* K3CaHg2F9 (P-3m1): r²SCAN shifted to the HSE06 gap direct-transition absorption onset at α = 1 × 10⁴ cm⁻¹ 4.31 eV, calculated absorption onset energy minus bandgap 0.35 eV, direct-transition absorption onset at α = 10 × 10⁴ cm⁻¹ 6.05 eV, α_dir(589 nm) 0.00 per μm, ideal solar cell efficiency for a 0.5 μm thick absorber with direct absorption only 0.0 %
* CsScGe2Br8 (P-3): r²SCAN+rVV10 shifted to the HSE06 gap direct-transition absorption onset at α = 1 × 10⁴ cm⁻¹ 3.59 eV, calculated absorption onset energy minus bandgap 0.14 eV, direct-transition absorption onset at α = 10 × 10⁴ cm⁻¹ 3.66 eV, α_dir(589 nm) 0.00 per μm, ideal solar cell efficiency for a 0.5 μm thick absorber with direct absorption only 0.9 %
* Rb2PbCoF6 (C2/m): r²SCAN+U shifted to the HSE06 gap direct-transition absorption onset at α = 1 × 10⁴ cm⁻¹ 5.67 eV, calculated absorption onset energy minus bandgap 0.63 eV, direct-transition absorption onset at α = 10 × 10⁴ cm⁻¹ 6.13 eV, α_dir(589 nm) 0.00 per μm, ideal solar cell efficiency for a 0.5 μm thick absorber with direct absorption only 0.0 %
* Ca1 H6 Na1 Y1 (P-6, #174): r²SCAN shifted to the HSE06 gap direct-transition absorption onset at α = 1 × 10⁴ cm⁻¹ 4.67 eV, calculated absorption onset energy minus bandgap 0.49 eV, direct-transition absorption onset at α = 10 × 10⁴ cm⁻¹ 4.72 eV, α_dir(589 nm) 0.00 per μm, ideal solar cell efficiency for a 0.5 μm thick absorber with direct absorption only 0.0 %